First-principles data

yttrium zirconium oxide (Y2ZrO5) (Pnma) by r2SCAN → mean polar LO phonon energy 76 meV
Tl3BS3 (P21/m) by r2SCAN → mean polar LO phonon energy 19 meV
AsPS3 (Ima2) by r2SCAN+rVV10 and r2SCAN → mean polar LO phonon energy 22 meV
intermetallic BaSrMgBi2 (Cmc21) by r2SCAN+rVV10 and r2SCAN → mean polar LO phonon energy 15 meV
Y2(SO4)3 (yttrium(III) sulfate) (R-3c) by r2SCAN → mean polar LO phonon energy 63 meV
magnesium aluminum selenide (Mg3Al2Se6) (R3) by r2SCAN+rVV10 and r2SCAN → mean polar LO phonon energy 39 meV
monoclinic indium vanadate (C2/m) by r2SCAN → mean polar LO phonon energy 61 meV
OsAl2 (I4/mmm) by r2SCAN → mean polar LO phonon energy 45 meV
calcium niobium fluoride (CaNb2F12) (C2) by r2SCAN+rVV10 and r2SCAN → mean polar LO phonon energy 50 meV
Li2ZnGeO4 (Pmn21) by r2SCAN → mean polar LO phonon energy 78 meV
stillwellite-type LaSiBO5 (P31) by r2SCAN → mean polar LO phonon energy 64 meV
yttrium copper tin sulfide (YCuSnS3) (P21/m) by r2SCAN → mean polar LO phonon energy 30 meV